{"compound": "Mg10Ni5Sc4O21", "space_group": "C2/m", "method": "HSE06 hybrid DFT", "remark": "the magnetic order is undecided", "largest atomic moment [μB]": 1.70, "magnetisation [T]": 0.06, "lead of parallel spins over the best other order [meV per magnetic atom]": -44}